Compound & Space group & Case & Method & Remark & Result \\
\hline
monoclinic GeSi$_{13}$ & Cm & at 0.5 GPa & r²SCAN & - & hole effective mass (harmonic mean over directions) 0.214 m0 \\
hexagonal Ir$_3$Zn$_4$ & P6$_3$/m & - & r²SCAN & - & Fermi-level DOS projected onto Ir 5d orbitals (per eV per Ir atom) 0.69; Fermi-level DOS projected onto Zn 3d orbitals (per eV per Zn atom) 0.019 \\
monoclinic Ti$_{10}$PdSb$_5$ & C2 & neutral titanium vacancy (V$_\text{Ti}$) (6-fold site), 32-atom cell & r²SCAN+SOC & - & density of states within about 0.4 eV of the Fermi energy 0.947 states/eV per atom \\
InGaAs$_2$(001) [P$\bar{4}$m2] [zincblende (100)] on a CdGeAs$_2$(100) [I$\bar{4}$2d] substrate, fit 4 & - & - & r²SCAN+rVV10 with HSE06 band edges & not checked against measurements & ΔE$_v$ (InGaAs$_2$ relative to CdGeAs$_2$) -0.02 eV; ΔE$_c$ (InGaAs$_2$ relative to CdGeAs$_2$) 0.08 eV \\